With r2SCAN meta-GGA, we obtain for SrLaPt₂Sb₂ (space group P3̄m1) (without spin polarization) a density of 8.99 g/cm³, a cohesive energy of 4.92 eV/atom and a states at Fermi level of 0.232 per eV per atom.
With r2SCAN meta-GGA, we obtain for YRh₃Si₂ (space group P6/mmm) a density of 7.92 g/cm³, an energy above competing phases of 48 meV/atom, a cohesive energy of 6.05 eV/atom and a states at Fermi level of 0.25 per eV per atom.
With r2SCAN meta-GGA, we obtain for ordered GeS₀.₅Te₀.₅ (space group R3̄m) a density of 5.517 g/cm³, a mean distance to the nearest neighbour of 2.797 Å, a lattice constant a of 4.030 Å, a lattice constant c of 19.57 Å and a mean distance from the Ge site to its 6 nearest neighbours of 2.845 Å.
Calculations on BaAgCuS₂ (space group P4/nmm) with r2SCAN meta-GGA yield a density of 5.92 g/cm³, an energy above competing phases of 40 meV/atom and a cohesive energy of 4.01 eV/atom.
Calculations on RbScSe₂ (space group C2/c) with r²SCAN+rVV10 yield a density of 3.62 g/cm³, an energy above competing phases of 132 meV/atom and a cohesive energy of 4.35 eV/atom.
With r2SCAN meta-GGA, we obtain for CsLaRu₂O₇ (space group P4/mmm) a density of 6.00 g/cm³ and a cohesive energy of 5.23 eV/atom.
With DFT (PBEsol), we obtain for rock-salt GdN (-4.5% (001) biaxial strain) a density of 10.20 g/cm³, a mean distance to the nearest neighbour of 2.352 Å, a shortest distance from N to its first shell of neighbours of 2.352 Å, a longest distance from N to its first shell of neighbours of 2.521 Å and a strain normal to the (001) plane of 2.385 %. Measurements on unstrained GdN (cubic, Fm-3m) find a density of 9.1 g/cm³ (theoretical density).
Calculations on NiCoMn₂Te₄ (space group P1) with r2SCAN meta-GGA yield a density of 5.43 g/cm³, an energy above competing phases of 114 meV/atom and a cohesive energy of 3.38 eV/atom.